Within rev-vdW-DF2, the (110) surface of MgHf2Zr (space group P4mm) (10.9 Å film) is found to have a work function of 3.96 eV.

a L12 NbRu₃(100) slab (space group Pm3̄m) (terminated by 2 Ru, with NbRu beneath) was studied in DFT-r2SCAN, where its work function equals 4.54 eV.

Within DFT-r2SCAN, a Ni₃Ti(0001) slab (space group P6₃/mmc) (no spin) is found to have a work function of 4.97 eV.

Within DFT-r2SCAN, a Mo₆TaTi₂(100) slab (space group C2/m) (7.7 Å film) is found to have a work function of 3.83 eV.

Within r2SCAN+rVV10, an Ag₂Pd(107) slab (space group I4/mmm) is found to have a work function of 4.50 eV.

an Al₁₂Ru₄Y₃(101̄1) slab (space group P6₃/mmc) (Al-terminated, with Al and 2 Y beneath) was studied in DFT-r2SCAN, where its work function equals 3.68 eV.

Within DFT-r2SCAN, the (101) surface of Sc2Mg2CuAu2Zn (space group P-4m2) (ending in half a plane of CuZn over 2 Sc) is found to have a work function of 3.39 eV.

Within DFT-HSE06, a GaO₂V(112̄0) slab (space group R3̄m) (4.1 Å film) is found to have a work function of 3.57 eV.

a Mo₆PZn(111) slab (space group Pm3̄) was studied in DFT-r2SCAN, where its work function equals 4.03 eV.

Within HSE12s, the (100) surface of TiNi2Al5 (space group I4/mmm) (9.8 Å film) is found to have a work function of 4.52 eV.

Within DFT-r2SCAN, the (001) surface of Fe7Si (space group I4/mmm) (ending in FeSi over 2 Fe) is found to have a work function of 3.82 eV.

a CoRuSiV(201) slab (space group P4/nmm) was studied in DFT-r2SCAN, where its work function equals 4.76 eV.

Within DFT-r2SCAN, a RhSn₂(001) slab (space group Cmce) (terminated by a half-occupied layer of Sn, with Sn beneath) is found to have a work function of 4.49 eV.

Within DFT-r2SCAN, the (10-10) surface of NiCu2 (space group P-3m1) is found to have a work function of 4.59 eV.

an AgLuSn(101̄0) slab (space group P6̄2m) (Sn-terminated, with Lu beneath) was studied in DFT-r2SCAN, where its work function equals 4.40 eV.

a W₂Zr(111) slab (space group Fd3̄m) (Zr-terminated, with 3 W beneath) was studied in DFT-r2SCAN, where its work function equals 2.77 eV.